Simulation summary

crystal & symmetry & functional & 50 K vibrational entropy [J/(mol K)] & 100 K vibrational entropy [J/(mol K)] & 200 K vibrational entropy [J/(mol K)] & 298 K vibrational entropy [J/(mol K)] & 600 K vibrational entropy [J/(mol K)] & 1000 K vibrational entropy [J/(mol K)] & experimental value \\
\hline
BaP$_4$O$_{11}$ & P2$_1$/c & DFT-r2SCAN & 43 & 104 & 211 & 301 & 507 & 690 & - \\
TaSbF$_{10}$ & P$\bar{1}$ & r2SCAN+rVV10 & 40 & 107 & 224 & 312 & 496 & 643 & - \\
Ba$_2$CaP$_2$ & P2$_1$/c & r2SCAN+rVV10 & 32.0 & 78.5 & 148.0 & 194.0 & 279.0 & 342.0 & - \\
fergusonite gadolinium orthotantalate (GdTaO4) & C2/c & DFT-r2SCAN & 9.0 & 33.0 & 82.8 & 124.2 & 213.6 & 286.2 & - \\
HfTi$_2$Pt$_4$Sb$_4$ & I$\bar{4}$2m & DFT-r2SCAN & 44 & 140 & 292 & 393 & 580 & 718 & - \\
YAsTe & Pnma & r2SCAN+rVV10 & 12.0 & 40.8 & 84.3 & 112.5 & 163.8 & 201.6 & - \\
potassium hydrogen phosphoramidate (KPO$_3$NH$_3$) & P2$_1$/c & DFT-r2SCAN & 11.7 & 39.6 & 90.9 & 131.4 & 227.7 & 315.9 & - \\
LaAuIn & P$\bar{6}$2m & DFT-r2SCAN & 26.4 & 64.8 & 112.5 & 141.6 & 193.5 & 231.6 & - \\
calcite calcium carbonate (CaCO3) & - & DFT-r2SCAN & 7.0 & 25.5 & 62.0 & 90.5 & 155.0 & 211.0 & standard entropy 92.9 J/(mol K) (limestone (calcite), 298.15 K) \\
MgCo6P4 & P-6m2 & DFT-r2SCAN & 8 & 47 & 152 & 239 & 416 & 552 & - \\
Pd(SeO$_3$)$_2$ & P2$_1$/c & DFT-r2SCAN & 14.4 & 46.8 & 114.3 & 171.9 & 302.4 & 411.3 & - \\
C$_4$H$_8$Cl$_2$NpO$_3$ & C2/c & r2SCAN+rVV10 & 41 & 101 & 196 & 268 & 441 & 607 & - \\